First-principles data

Within r2SCAN, BiInRuO₆ (bismuth indium ruthenium oxide) (P3̄1c, no. 163) is found to have a magnetization of 0.21 T and an electron spin polarisation at ε_F of 74 %. Al4B6O15 (R3) (at 300 K) was studied in r2SCAN, where its frequency at which the normalised accumulated lattice thermal conductivity reaches 50% equals 91 cm⁻¹ and its frequency at which the normalised accumulated lattice thermal conductivity reaches 90% equals 197 cm⁻¹.